We ran PBEsol on a (100) surface slab of Co$_3$Ni$_2$Pt$_4$ (about 8 Å thick (on the ordered crystal's own axes), with Al for the outermost Pt) and found that its work function φ is 4.3 eV. When the (111) face of cubic antiperovskite Cu$_3$NPd (PdCu$_3$ termination above N) is calculated with r²SCAN, the work function φ is 5.0 eV. We ran r²SCAN on the (111) face of Heusler Co$_2$GaNb (Co termination above Ga) and found that its work function φ is 3.8 eV. When the (011) face of Ag$_5$GaPd$_6$ (Immm) is calculated with r²SCAN, the work function φ is 4.4 eV. We ran SG4 on a (010) surface slab of Nb$_3$Ru (about 9 Å thick ({110} on the underlying cubic axes), with Mo for the outermost Nb) and found that its work function φ is 4.5 eV. When the (0001) face of IrMg$_3$ (P6$_3$cm) (3 Mg termination above Mg) is calculated with r²SCAN, the work function φ is 3.3 eV. We ran r²SCAN on the (100) face of Al$_4$Ge$_2$La$_2$Rh (I4/mmm) (8.5 Å film) and found that its work function φ is 3.6 eV. We ran r2SCAN+rVV10 on the (102) face of Pd$_4$Se (P-42$_1$c) and found that its work function φ is 5.0 eV.